potassium titanium chloride KTiCl3 in Pnma, orthorhombic by r2SCAN+rVV10 -> unit-cell volume (Z = 4) 495.6 Å³
CsCl-type InLa by DFT (r2SCAN) -> volume of the unit cell 61.94 Å³, number of atoms in the cell 2
In-Ru-Al compound InRu2Al3 in P4/mmm, tetragonal by DFT (r2SCAN) -> volume of the conventional unit cell 90.73 Å³, number of formula units Z 1
Y3Ag3Ga8 in Immm by DFT (r2SCAN) -> unit cell volume (28 atoms) 525.8 Å³, volume per atom 18.78 Å³
hafnium tantalum nitride Hf4TaN4 in I4/m, tetragonal by r2SCAN+rVV10 -> cell volume (18 atoms) 223.4 Å³
molybdenum boride Mo3B in Cmcm, orthorhombic by DFT (r2SCAN) -> volume of the unit cell (16 atoms) 210.2 Å³
Au-In-Al compound Au2InAl2 in I4/mmm, tetragonal by DFT (r2SCAN) -> volume of the unit cell (10 atoms) 194.6 Å³
SrAl2ZrO6 in R32 by rigid-ion Morse (force field) -> volume of the unit cell (hexagonal axes, Z = 3) 311.9 Å³